Calculated properties

1. PdCuCs2O4 [Amm2]: r2SCAN meta-GGA unit-cell volume 369.4 Å³, number of atoms in the cell 16, volume per atom 23.09 Å³
2. Al3Pd2Sc [P6/mmm]: HSE06 hybrid DFT unit-cell volume 99.70 Å³, number of formula units Z 1
3. hcp Tm: r²SCANh unit-cell volume (2 atoms) 61.56 Å³, volume per atom 30.78 Å³
4. HfAg2O3 [P31m]: r2SCAN meta-GGA unit-cell volume 182.2 Å³, number of atoms in the cell 12
5. Mn3CoMgO8 [R-3m]: r²SCAN+U unit-cell volume (hexagonal axes, Z = 3) 427.4 Å³, volume per atom 10.96 Å³
6. Ga3InTe2Se2 [P3m1]: PBE+D3(BJ) unit-cell volume 227.0 Å³, number of atoms in the cell 8
7. GaInBaF6 [P3m1]: r2SCAN meta-GGA unit-cell volume 134.2 Å³, number of atoms in the cell 9
8. VAg2RbS4 [I-42m]: r²SCAN+rVV10 unit-cell volume 375.7 Å³, number of formula units Z 2
9. AlPO4 [I-4]: PET-OMAD-S (machine-learned potential) unit-cell volume 189.4 Å³, number of atoms in the cell 12
10. cubic CsSnBr3 [Pm-3m]: r2SCAN meta-GGA unit-cell volume (Z = 1) 197.0 Å³
11. TiHf2O6 [I4/mmm]: SevenNet-0 (machine-learned potential) unit-cell volume 187.2 Å³, number of formula units Z 2
12. InScAg2O4 [P-3m1]: r2SCAN meta-GGA unit-cell volume 114.1 Å³, number of formula units Z 1
13. CaCdO2 [P3121]: WC unit-cell volume (12 atoms) 193.6 Å³
14. Al2GaBP4 [Amm2]: GFN1-xTB (tight binding) unit-cell volume 309.1 Å³, number of formula units Z 2, volume per atom 19.32 Å³
15. cubic GeTe [Fm-3m]: r2SCAN meta-GGA unit-cell volume 212.7 Å³, number of formula units Z 4
16. Na2LiScO2N6 [Cm]: r²SCANh unit-cell volume (Z = 2) 274.1 Å³